DFT results

Fe9Ti3O16 (No. 1), transition: Curie by HSE06 fit to orders → TC^MFA (HSE06 total-energy mapping) 475 K, θCW (HSE06, fit to magnetic configurations) -178 K, spin-wave bandwidth (HSE06, total-energy mapping) 104 meV, spin-wave stiffness constant from a fit to HSE06 energies of magnetic configurations 65 meV Å²